Compound, Symmetry, Theory, Result
SSiZr, "P4/nmm, No. 129", r²SCAN, elastic stiffness constant C11 273 GPa; elastic stiffness constant C12 71.7 GPa; elastic stiffness constant C13 80.5 GPa; elastic stiffness constant C33 195 GPa; elastic stiffness constant C44 91.0 GPa; elastic stiffness constant C66 129 GPa
C₁₀H₉CdNO₈, "P1̄, No. 2", r2SCAN+rVV10, elastic stiffness constant C44 12.0 GPa; elastic stiffness constant C55 15.0 GPa; elastic stiffness constant C66 8.4 GPa; elastic stiffness constant C14 -2.3 GPa; elastic stiffness constant C15 -3.4 GPa; elastic stiffness constant C16 -6.1 GPa
Bi₄S₇Sn, "Cm, No. 8", r2SCAN+rVV10, elastic stiffness constant C11 61.9 GPa; elastic stiffness constant C12 32.1 GPa; elastic stiffness constant C13 27.4 GPa; elastic stiffness constant C22 107 GPa; elastic stiffness constant C23 28.3 GPa; elastic stiffness constant C33 80.7 GPa
ordered W₀.₅Mo₀.₅Se₂, "P3̄m1, No. 164", r2SCAN+rVV10, elastic stiffness constant C11 194 GPa; elastic stiffness constant C12 44.0 GPa; elastic stiffness constant C13 11.1 GPa; elastic stiffness constant C33 48.5 GPa; elastic stiffness constant C44 15.9 GPa; elastic stiffness constant C14 0.0 GPa